Simulation summary

tetragonal In₄NbMg₂ (I4/mmm)
functional: r²SCAN
interband ε2 (3 eV): 24
interband ε2 (5 eV): 7.1

RbNdP4O12 (C2/c)
functional: r²SCAN
shear modulus: 28.0 GPa
Young's modulus: 65.2 GPa
Poisson ratio: 0.16
density: 3.59 g/cm³
hydrostatic bulk modulus: 31.2 GPa
universal anisotropy index: 0.58

cubic InCuIrSc (F4̄3m)
functional: r²SCAN
states at the Fermi level per eV per atom of its element (Sc 3d): 0.64
states at the Fermi level per eV per atom of its element (Ir 5d): 0.62
states at the Fermi level per eV per atom of its element (Cu 3d): 0.14
states at the Fermi level per eV per atom of its element (In 5s): 0.061
states at the Fermi level per eV per atom of its element (In 5p): 0.50

rhombohedral barium hexafluorotitanate (R3̄m), uniaxially strained by +2.4% along [112̄0]
functional: G0W0+BSE
binding energy of the lowest direct exciton: 3.067 eV
energy of the lowest bright exciton: 6.220 eV
refractive index at 589 nm with excitons: 1.604

Mg4PdAu2 (R-3m)
functional: HSEsol
density of states within about 0.2 eV of the Fermi level: 0.281 states/eV per atom

MoTeSe/MoTe₂ van der Waals heterostructure
functional: HSE06 with r²SCAN's spin-orbit shift
theoretical lower sheet's gap: 1.37 eV
theoretical upper sheet's gap: 1.59 eV

orthorhombic BiSn₃Mg₆ (Cmc2₁)
functional: r²SCAN
nearest neighbours (Mg–Sn): 2.77 Å
nearest neighbours (Mg–Bi): 2.88 Å

monoclinic PdBaF₅ (C2/c)
functional: r²SCAN
field gradient Vzz (Ba): -3.51 ×10²¹ V/m²
field gradient's asymmetry (Ba): 0.12
quadrupole coupling size (Ba): 20.1 MHz
highest NQR line (Ba): 10.1 MHz